First-principles data

r2SCAN+rVV10 gives V6NiP (Pm-3) (remark: another spin order may be lower) a net moment m per formula unit of 3.04 μB.

r2SCAN+U+rVV10 gives K₂MoBr₄Cl₂ (C2/m, No. 12) a magnetic moment of 0.00 μB per formula unit.

DFT (r2SCAN) predicts that Pa₂Ni₆Ir₂P (Amm2, No. 38) has a net moment of 0.00 μB/formula unit.

DFT (PBE) predicts that Ba2Ni4Ge5 (Cmcm) has a net magnetic moment of 0.00 μB per formula unit.

DFT (PBEsol) predicts that FeCoGa₂ (P4/mmm, No. 123) has a magnetic moment of 0.36 μB per formula unit.

r2SCAN+rVV10 gives BiThTe₂ (P3̄m1, No. 164) a total spin moment per formula unit of 0.00 μB.

DFT (PBEsol) predicts that α-PbO2-type GeO₂ has a magnetic moment of 0.00 μB/formula unit.

DFT (r2SCAN) predicts that Ca₂PdH₅ (I4mm, No. 107) has a net moment m per formula unit of 0.00 μB.

r2SCAN+D4 predicts that BiCl₃ (R32, No. 155) has a net moment per formula unit of 0.00 μB.

r2SCAN+U gives InCrTeO₆ (P3̄1c, No. 163) a net magnetic moment of 0.00 μB/formula unit.

DFT (r2SCAN) predicts that La₄Ni₃O₉ (Immm, No. 71) has a magnetic moment of 0.00 μB/formula unit.

DFT (PBE) predicts that Ta2Ni (Fddd) has a net moment per formula unit of 0.00 μB.

DFT (PBE) gives RbZn₂Sb₂ (I4/mmm, No. 139) a magnetic moment of 0.00 μB/formula unit.

DFT (r2SCAN) predicts that ScCoBC (P4/nmm, No. 129) has a net moment per formula unit of 0.00 μB.

DFT (PBE) gives Li₄TlSe (Cmcm, No. 63) a total magnetic moment of 0.00 μB/formula unit.

DFT (LDA) predicts that L12 TiCo3 (Pm-3m) has a net moment m per formula unit of 0.46 μB.

DFT (r2SCAN) predicts that Y₂ScAs₂ (P4/mbm, No. 127) has a magnetic moment of 0.8 μB/formula unit.

r2SCAN+rVV10 gives K₅Ir₈B₈ (I4/mmm, No. 139) a total spin moment per formula unit of 0.00 μB.

DFT (r2SCAN) gives Sc₂PtB (R3̄m, No. 166) a magnetic moment per formula unit of 0.00 μB.

DFT (r2SCAN) predicts that VCrRu₂ (Fm3̄m, No. 225) (remark: the magnetic order is undecided) has a magnetic moment per formula unit of 0.00 μB.

DFT (r2SCAN) gives LiCaB9 (P4/mmm) a total magnetic moment of 0.00 μB per formula unit.

DFT (r2SCAN) predicts that Ba3In2N4 (C2/c) has a magnetic moment of 0.00 μB/formula unit.

r2SCAN+rVV10 gives Sc3NiSn2 (Pnma) (remark: the magnetic order is undecided) a magnetic moment of 0.70 μB/formula unit.

r2SCAN+rVV10 predicts that Ta₁₁Pd₂₀Hg₈ (Pmmn, No. 59) has a magnetic moment per formula unit of 0.00 μB.

r2SCAN+U predicts that Cs₈Fe₈SnGe₁₅O₄₈ (P1, No. 1) (remark: the magnetic order is undecided) has a total spin moment of 0.00 μB/formula unit.

DFT (PBEsol) gives TiV8 (P-3m1) a magnetic moment of 0.00 μB per formula unit.

BEEF-vdW predicts that MgMn2Rh3 (P4/mmm) (remark: other calculations of this phase find no net moment) has a net magnetic moment of 7.89 μB per formula unit.

DFT (r2SCAN) predicts that Co₅SnAs₂ (Immm, No. 71) (remark: another spin order may be lower) has a magnetic moment per formula unit of 5.04 μB.

HSEsol gives SrMn₇O₁₂ (Im3̄, No. 204) a magnetic moment of 27.0 μB per formula unit.

r2SCAN+rVV10 predicts that KSr₂IO₆ (R3̄, No. 148) has a total spin moment per formula unit of 0.00 μB.

hybrid DFT (HSE06) predicts that Zn(OH)F (Pnma, No. 62) has a total spin moment per formula unit of 0.00 μB.

DFT (r2SCAN) predicts that Sc4Nb4F27 (I4/mmm) (remark: the magnetic order is undecided) has a total spin moment of 0.00 μB per formula unit.